{"formula": "ordered Si0.5Ge0.25Sn0.25", "sg": "R-3m", "xc": "r²SCAN", "length of lattice vector a [Å]": 4.090, "unit cell dimension c [Å]": 40.21}
{"formula": "ordered Hf0.5Zr0.5O2", "sg": "P-4m2", "case": "at 5 GPa", "xc": "r²SCAN", "length of lattice vector a [Å]": 3.559, "unit cell dimension c [Å]": 5.138, "ρ [g cm⁻³]": 8.512, "average nearest-neighbor distance ⟨dNN⟩ [Å]": 2.062, "minimum first-shell distance around Zr [Å]": 2.069, "maximum distance from Zr to its first-shell neighbors [Å]": 2.069}